- Fm-3m PrN(100) on Fm-3m GeTe(100): r2SCAN+rVV10 W_sep 0.918 J/m^2, shortest interatomic distance across the interface 1.86 Å, interface dipole potential -1.43 eV
- orthorhombic K3VSi2O7 (space group Cmcm, no. 63): r2SCAN+U distance between the nearest silicon and oxygen atoms 1.61 Å, distance between the nearest vanadium and oxygen atoms 2.01 Å, distance between the nearest potassium and oxygen atoms 2.66 Å
- monolayer ZrSe2 on TaN(100): r2SCAN+rVV10 interface distance d 2.66 Å, contact work function 3.15 eV, ΔE_vac on adding the sheet 1.84 eV
- chalcopyrite MgSnAs2, (110) face, outermost layer MgSnAs2, subsurface MgSnAs2, from the bulk band edges: hybrid DFT (HSE06) surface electron affinity χ 4.19 eV
- tetragonal BaInBi2 (space group P4/mmm, no. 123): r2SCAN+rVV10 elastic constant C11 61.3 GPa, elastic constant C12 30.0 GPa, elastic constant C13 28.1 GPa, elastic constant C33 60.7 GPa, elastic constant C44 25.2 GPa, elastic constant C66 24.4 GPa
- tetragonal RbAgTe (space group P4/nmm, no. 129): PET-OMAD-S (machine-learned potential) minimum optical phonon frequency ω_min at the Γ point (imaginary modes negative) 16.47 cm-1
- orthorhombic TaWMo2Si8 (space group Pmmm, no. 47): DFT (r2SCAN) electron-phonon coupling strength λ 0.232, electronic MFP λ_e (T = 300 K) 11.07 nm
- hexagonal Fr5Pt3N3 (space group P-62m, no. 189): r2SCAN+rVV10 N(E_F) with SOC 0.34 per eV per atom
- Na2ScGaBr6 (space group R3): r2SCAN+rVV10 average QTAIM charge of Na 0.88 e, average QTAIM charge of Sc 1.93 e, average QTAIM charge of Ga 0.69 e, average QTAIM charge of Br -0.73 e
- tetragonal (NH4)2CuCl4·2H2O (space group P4_2/mnm, no. 136): r2SCAN+rVV10 electron mass m* in the basal (ab) plane 22 m₀, electron m* (∥ c) 32 m₀
- YTaN (space group Pmmn), no spin: DFT (r2SCAN) atomic volume 16.1 A^3/atom
- pyrite-type SnN2: hybrid DFT (HSE06) calculated bandgap 2.38 eV
- orthorhombic CH3CsN2O (space group P2_12_12_1, no. 19): r2SCAN+rVV10 valence-band separation E_v1 − E_v2 0.00 eV
- CuScSe2 (space group P3m1): r2SCAN shifted to the HSE06 gap long-wavelength refractive index 3.00, high-frequency dielectric constant ε_∞ 9.02, refractive index n (λ = 589 nm) 3.65, long-wavelength birefringence 0.011, birefringence Δn at 589 nm 0.046, energy at which direct absorption first reaches 1 per micrometre 2.25 eV
- orthorhombic LaAg5Te4 (space group Immm, no. 71): r2SCAN+rVV10 calculated lowest direct bandgap 0.23 eV, calculated SOC-corrected band gap 0.13 eV
- Y4FeGa12 (space group Im-3m): DFT (r2SCAN) pressure coefficient of the highest-frequency mode 5.2 cm-1/GPa, Gruneisen parameter of the highest phonon mode 1.83, minimum mode Grüneisen parameter for frequencies at or above 50 cm-1 1.2, B 82 GPa